Computed values

SevenNet-l3i5 (machine-learned potential) run on YCuSnSe2S [Cc] finished: conventional cell volume = 576.6 Å³, number of atoms in the cell = 24
DFT (r2SCAN) run on Ir2InAl [P4/mmm] finished: unit-cell volume = 60.44 Å³, number of formula units Z = 1
rVV10 run on Hg3BiSbS2Cl8 [Cm] finished: unit cell volume (Z = 2) = 817.0 Å³
DFT (r2SCAN) run on NbMo4Co [F-43m, #216] (remark: not the ground state; doubtful) finished: cell volume V (Z = 4) = 392.6 Å³
DFT (r2SCAN) run on SiB2O5 [C2, #5] finished: unit cell volume = 226.9 Å³, number of atoms in the cell = 16
DFT (r2SCAN) run on CdZr2O2 [I4/mmm, #139] finished: conventional cell volume (10 atoms) = 160.4 Å³, volume per atom = 16.04 Å³
DFT (r2SCAN) run on lead metavanadate [R3, #146] finished: unit cell volume (hexagonal axes) = 368.8 Å³, number of atoms in the cell = 27
r²SCAN+rVV10 run on molybdenum dichloride dioxide [Cmc21, #36] finished: volume of the conventional unit cell = 407.6 Å³, number of atoms in the cell = 20
DFT (PBEsol) run on In6GaPAs6 [R3m] finished: unit-cell volume (hexagonal axes, 42 atoms) = 1135 Å³, volume per atom = 27.02 Å³
OFR2 run on Ta4AlC3 MAX phase finished: unit cell volume (16 atoms) = 203.2 Å³
hybrid DFT (HSE06) run on Li2SrCu2P2 [P63/mmc, #194] finished: volume of the unit cell (Z = 2) = 231.8 Å³
DFT (r2SCAN) run on KVMoO6 [Cm, #8] finished: conventional cell volume = 262.1 Å³, number of atoms in the cell = 18
r²SCAN+U run on Cu3SiO4 [I-42m, #121] finished: cell volume (16 atoms) = 177.1 Å³, volume per atom = 11.07 Å³
r²SCAN+rVV10 run on C14H8N6O4Pb [P21212, #18] finished: unit cell volume = 642.8 Å³, number of atoms in the cell = 66
DFT (PBEsol) run on Hg4SSe2Te [P-4m2] finished: unit cell volume = 235.3 Å³, number of formula units Z = 1, volume per atom = 29.42 Å³
r²SCAN+D4 run on SbSe2 [C2/m, #12] finished: unit cell volume (24 atoms) = 665.8 Å³